DFT (r2SCAN) predicts that MgHfRhIr (F-43m) has a compression modulus of 187 GPa.
r2SCAN+rVV10 predicts that Rb₂BeGeBr₆ (R3) has an electron mass m* in the basal (ab) plane of 0.47 m₀ and a c-axis electron effective mass of 0.54 m₀.
r2SCAN+rVV10 gives P21/m Y2S3(10-1) on Pm-3m SrTiO3(100) an ideal work of separation (W_sep) of 1.09 J/m², a shortest interatomic distance across the interface of 2.24 Å and an interfacial dipole shift of 1.73 eV.
MACE-MPA-0 (machine-learned potential) predicts that AgIn3Sb2Se2 (P-4m2) has a formation energy per atom of -0.27 eV per atom.
DFT (r2SCAN) predicts that MgNiIrSn (I-4m2) has a real part ε_1 of the complex permittivity for 633 nm light of -1.9 and an imaginary part of the dielectric function at 633 nm of 16.
HSE06 + SOC predicts that hole carriers in ZrTeO₅ (C2/c) has a thermopower at 600 K for a doping level of 1e+18 cm⁻³ of 688 μV K⁻¹, a thermopower at 600 K for a doping level of 1e+19 cm⁻³ of 490 μV K⁻¹, a thermopower at 600 K for a doping level of 1e+20 cm⁻³ of 295 μV K⁻¹ and a thermopower at 600 K for a doping level of 1e+21 cm⁻³ of 129 μV K⁻¹.
DFT (r2SCAN) gives L12 TiPd₃ (300 K) a median phonon MFP for thermal transport of 10 nm, a median speed of heat-carrying phonons of 2.3 km s⁻¹ and a median phonon scattering time for heat-carrying modes of 4.5 ps.
DFT (PBEsol) gives HfNb₂Au (P4/mmm) (remark: doubtful) a mean carrier speed at the Fermi energy of 3.036 10⁵ m/s.
DFT (r2SCAN) predicts that Cs₃ReO₅ (Cmcm) (remark: without LO-TO splitting) has a maximum zone-center phonon frequency (no LO-TO splitting) of 878 1/cm.
DFT (r2SCAN) predicts that Am₂GeMoO₈ (I-4) has a Mo quadrupolar coupling constant C_Q (absolute value) of 5.25 MHz and a frequency of the uppermost Mo NQR line of 1.57 MHz.
DFT (r2SCAN) gives SrCa2Mg2 (P4/mbm) a R at λ = 450 nm of 54 %, a R at λ = 550 nm of 66 %, a R at λ = 633 nm of 62 % and a R at λ = 650 nm of 63 %.
hybrid DFT (HSE06) predicts that PbSc₂Te₄ (P2/m) has a κ_L along a at 300 K (HSE06, BTE) of 1.29 W/(m·K), a b-axis lattice thermal conductivity at 300 K (HSE06, phonon BTE) of 1.62 W/(m·K), a HSE06 lattice thermal conductivity κ_lat in the c direction at 300 K from the phonon Boltzmann equation of 0.99 W/(m·K), a phonon mean free path at which the normalized cumulative κ_L reaches 0.5 (BTE with HSE06, T = 300 K) of 11.0 nm, an isotopically pure mean κ_L at 300 K (HSE06, BTE) of 1.27 W/(m·K) and a 4ph share of the total scattering rate of heat-carrying phonons at 300 K (HSE06 phonon BTE) of 13.0 %.
DFT (r2SCAN) predicts that Ga₃Sn₅ (Cmmm) has a plasma frequency of 9.69 eV, a r.m.s. Fermi speed of 13.5 ×10⁵ m/s, an electrical resistivity times electron MFP of 7.46 ×10⁻¹⁶ Ω m², a plasma frequency along the direction where it is lowest of 9.35 eV, a highest plasma frequency ω_p in any direction of 10.03 eV and a ρλ product along the best axis of 7.06 ×10⁻¹⁶ Ω m².
DFT (r2SCAN) predicts that LaAgAuSi₂ (I-4m2) has a ρλ along the worst axis of 19.8 ×10⁻¹⁶ Ω m².
DFT (r2SCAN) predicts that BaLaNi2As2 (P-3m1) has a compression modulus of 82 GPa.
DFT (r2SCAN) gives neutral V_Bi (3-fold site) in Au₃Bi₅Sb (P31m) (27-atom host supercell) a mean density of states in a window of roughly ±0.4 eV centred on E_F of 0.441 states/eV per atom.
DFT (PBEsol) gives EuHg(110) (Pm-3m) (slab thickness = 13.4 Å) a surface energy per unit area of 0.73 J/m².
DD-RSH-CAM gives V_O in Y₃IrO₆ (R-3) (18f (0.04, 0.21, 0.4)) an ε(+/0) − E_v of 1.76 eV and an E_c − ε(+/0) of 3.52 eV.
DFT (PBEsol) gives BaCdAsF (P4/nmm) (+1.5% [001] uniaxial strain) (remark: doubtful) a static ε_r of 19.5.
DFT (r2SCAN) gives La3Pt2P4 (C2/m) a DOS at the Fermi level of 0.41 per eV per atom.
HSE06 + SOC gives n-type conduction in AgBF₄ (Pnma) a thermopower at 900 K for a doping level of 1e+18 cm⁻³ of -575 μV K⁻¹, a thermopower at 900 K for a doping level of 1e+19 cm⁻³ of -378 μV K⁻¹ and a thermopower at 900 K for a doping level of 1e+20 cm⁻³ of -190 μV K⁻¹.
hybrid DFT (HSE06) gives Li_Mg in BaMgO₂ (Cmcm) (remark: further charges may be stable) an ε(0/-) − E_v of 0.70 eV and an E_c − ε(0/-) of 3.99 eV.
r2SCAN + SOC predicts that DyAuGe (P6₃mc) (remark: The undoped crystal's own electrons and holes change the coefficient by 10 μV/K or more up to 10²⁰ per cm³ at 300 K, up to 10²⁰ at 600 K and up to 10²⁰ at 900 K, and the second set's often at heavier doping and lower temperature too. Those values, of which some even have their sign reversed, hang on the overlap, and on giving electrons and holes the same relaxation time. r2SCAN can close a real gap. In the DFT code and without spin-orbit coupling, HSE06 gives these bands no gap) has an a-axis electrical conductivity per relaxation time σ/τ of the undoped material at 300 K of 33 ×10¹⁸ per Ω m s, an a-axis electrical conductivity per relaxation time σ/τ of the undoped material at 600 K of 39 ×10¹⁸ per Ω m s, an a-axis electrical conductivity per relaxation time σ/τ of the undoped material at 900 K of 45 ×10¹⁸ per Ω m s, a σ_c/τ (undoped, 300 K) of 12 ×10¹⁸ per Ω m s, a σ_c/τ (undoped, 600 K) of 15 ×10¹⁸ per Ω m s and a σ_c/τ (undoped, 900 K) of 20 ×10¹⁸ per Ω m s.
DFT (r2SCAN) predicts that FrAuCu₂S₂ (C2/m) has a theoretical band gap of 1.70 eV.